Computed values

MgMn6Se5Te2 (space group R3m) / PBEsol (remark: not the ground state) / cell volume V (hexagonal axes, Z = 3) 1110 Å³ / volume per atom 26.43 Å³
Al2Au2Zr (space group I4/mmm) / r²SCAN / volume of the conventional unit cell 183.0 Å³ / number of formula units Z 2
O4TiZr (space group P2/c) / r²SCAN / unit cell volume 127.2 Å³ / number of atoms in the cell 12 / volume per atom 10.60 Å³
PaUO5 (space group Pmma) / r2SCAN+rVV10 / volume of the conventional unit cell (14 atoms) 223.7 Å³
BaAgNiAl5 (space group C2) / PBEsol / cell volume (16 atoms) 305.1 Å³
B2 NiSi / r²SCAN / unit-cell volume (2 atoms) 21.94 Å³
ZnO (space group I4/m) / PBEsol / unit cell volume (16 atoms) 224.1 Å³ / volume per atom 14.01 Å³
La3SSc (space group Pm-3m) / HSE06 / volume of the unit cell (Z = 1) 172.8 Å³ / volume per atom 34.56 Å³
BrLuPSn (space group R3m) / rVV10 / unit cell volume (hexagonal axes, 12 atoms) 336.7 Å³ / volume per atom 28.06 Å³
Ag2SiTe3 (space group Cc) / r²SCAN / volume of the conventional unit cell 729.6 Å³ / number of atoms in the cell 24
ilmenite AgBiO3 / MACE-MPA-0 (machine-learned potential) / unit-cell volume (hexagonal axes, 30 atoms) 460.4 Å³
SrAg2Zn2 (space group I4/mmm) / HSE06 (remark: doubtful: it relaxed to a cell whose proportions differ from the given one's by over 8%) / volume of the conventional unit cell (10 atoms) 224.6 Å³
AlB2 (space group P6/mmm) / r²SCAN / cell volume V (Z = 1) 25.29 Å³ / volume per atom 8.431 Å³
trigonal Te (space group P3121) / PET-OMat-S (machine-learned potential) (remark: doubtful: it relaxed to a cell whose proportions differ from the given one's by over 8%) / volume of the unit cell 105.5 Å³ / number of atoms in the cell 3
As2B3GaN2 (space group Imm2) / rev-vdW-DF2 / volume of the unit cell 253.2 Å³ / number of atoms in the cell 16 / volume per atom 15.83 Å³
GaPdZr (space group P-6m2) / PBEsol / unit-cell volume 50.20 Å³ / number of atoms in the cell 3